DFT (PBEsol) run on Pb₂ZnTi [No. 123] finished: unit cell volume (Z = 1) = 85.31 Å³
MACE-MPA-0 (machine-learned potential) run on Hg2SSe [R3m] finished: unit cell volume (hexagonal axes) = 348.8 Å³, number of formula units Z = 3, volume per atom = 29.07 Å³
r2SCAN meta-GGA run on WNb₄Ta₄ [No. 139] finished: volume of the unit cell = 319.3 Å³, number of atoms in the cell = 18, volume per atom = 17.74 Å³
r2SCAN meta-GGA run on Mg₂HgBeS₄ [No. 160] finished: volume of the conventional unit cell (hexagonal axes, Z = 3) = 511.2 Å³
r2SCAN meta-GGA run on Ti₃Bi₂As₂O₁₂ [No. 146] finished: unit cell volume (hexagonal axes) = 730.7 Å³, number of formula units Z = 3, volume per atom = 12.82 Å³
DFT (PBEsol) run on Sr2MnO2Cl2 [I4/mmm] finished: unit-cell volume (Z = 2) = 245.8 Å³
SevenNet-0 (machine-learned potential) run on InAlN2 [P3m1] finished: unit cell volume (4 atoms) = 53.21 Å³
r2SCAN meta-GGA run on C15 CaAl2 [Fd-3m] finished: unit cell volume (Z = 8) = 509.4 Å³, volume per atom = 21.22 Å³
r2SCAN meta-GGA run on lanthanum yttrium oxide (LaYO₃) [No. 187] finished: conventional cell volume = 103.2 Å³, number of formula units Z = 1, volume per atom = 20.65 Å³
DFT (PBEsol) run on Ga₃Rh₂Ir [No. 123] finished: unit-cell volume (Z = 1) = 81.21 Å³
r2SCAN meta-GGA run on W₂Y₃N₆ [No. 139] finished: cell volume = 288.6 Å³, number of atoms in the cell = 22
r2SCAN meta-GGA run on CuAu [No. 59] finished: volume of the conventional unit cell = 58.67 Å³, number of formula units Z = 2
r2SCAN meta-GGA run on Zn₂Ag₃Nb [No. 123] finished: unit cell volume (Z = 1) = 96.84 Å³
PET-OMat-S (machine-learned potential) run on Ag₃CsSe₂ [No. 12] finished: cell volume V = 653.6 Å³, number of formula units Z = 4
r2SCAN meta-GGA run on NaScTi2O6 [R-3] finished: unit cell volume (hexagonal axes) = 686.4 Å³, number of formula units Z = 6
PET-OMat-S (machine-learned potential) run on MoMnGaC [P-3m1] finished: unit cell volume (8 atoms) = 98.41 Å³, volume per atom = 12.30 Å³